## P6_3/mmc Ru(0001) on P6_3/mmc Ti2GaC(0001)
r2SCAN+rVV10 results
ideal work of separation (W_sep): 5.59 J/m²
shortest interatomic distance across the interface: 2.49 Å
contact potential: 0.364 eV

## film of Au(111) on TiSi(110)
r2SCAN+rVV10 results
separation work: 2.43 J/m²
work of adhesion W_ad (at most 2γ_metal): 2.43 J/m²
contact angle: 10 degrees
equilibrium interface separation d_eq: 1.73 Å